Li2NiO3 in C2/m, at 600 K by r2SCAN+U -> κL along a in a single 100 nm grain 5.8 W m⁻¹ K⁻¹, b-axis lattice thermal conductivity of a single 100 nm grain 5.7 W m⁻¹ K⁻¹, intragrain lattice thermal conductivity along c for a grain size of 100 nm 3.4 W m⁻¹ K⁻¹
MgZr3Cu4 in I4/mmm by r2SCAN -> magnetisation μ0M 0.14 T, spin polarization at the Fermi level 10 %
Mg2InPN4 in Pmn21, substitutional Zn on the In site by r2SCAN with HSE06 band edges (remark: further charges may be stable) -> full width at half maximum of the emission band at 300 K for electron capture at charge 0 0.50 eV
ferrous chloride in C2/m by r2SCAN+U+rVV10 -> elastic constant C44 5.8 GPa, elastic constant C55 6.9 GPa, elastic constant C66 3.9 GPa, elastic constant C15 -2.1 GPa, elastic constant C25 1.8 GPa, elastic constant C35 -0.1 GPa
lanthanum niobate in P2/c by r2SCAN -> K/G 2.52, longitudinal elastic wave velocity (vl) 6.08 km/s, transverse acoustic velocity 3.09 km/s, mean acoustic wave velocity 3.47 km/s, Debye temperature (ΘD) 430 K, minimal lattice thermal conductivity (k_min) 1.2 W m⁻¹ K⁻¹
Ca2TaVO6 in P21/c by HSE06 -> calculated VBM–CBM gap 2.59 eV
CuMg2Ta2O8 in C2/c by r2SCAN+U -> principal component of the electric field gradient at the copper site 22.3 ×10²¹ V/m², electric field gradient asymmetry η at the copper nucleus 0.00, Cu quadrupolar coupling constant CQ (absolute value) 119 MHz, max. NQR freq. (Cu) 59.4 MHz, principal component of the electric field gradient at the magnesium site 1.53 ×10²¹ V/m², electric field gradient asymmetry η at the magnesium nucleus 0.54
PtCrTe4 in P2/m by r2SCAN+rVV10 -> 5d-projected local density of states at the Fermi level per eV per platinum atom 0.12, 3d-projected local density of states at the Fermi level per eV per chromium atom 0.17, 5s-projected local density of states at the Fermi level per eV per tellurium atom 0.009, 5p-projected local density of states at the Fermi level per eV per tellurium atom 0.38
C10H10BCl3CuF4N2S2 in P-1 by r2SCAN+rVV10 -> energy above the convex hull 172 meV per atom, cohesive energy (E_coh) 4.70 eV atom⁻¹, D_calc 2.00 g/cm^3
ScCoB4 in Pbam by PBEsol -> ρ(300 K) 34.0 μΩ·cm
NaInSe2(10-14)/ZnIn2Se4(100) interface by r2SCAN+rVV10 with HSE06 band edges -> valence band offset Ev(NaInSe2) − Ev(ZnIn2Se4) 1.25 eV, conduction band offset Ec(NaInSe2) − Ec(ZnIn2Se4) 1.22 eV
CuInSe2(110) covered by AlGaAs2(112) [zincblende (110)], coincidence cell 2 by r2SCAN+rVV10 -> interface separation work (W_sep) 1.41 J/m^2, shortest interatomic distance across the interface 2.35 angstrom, interface dipole potential step -0.01 eV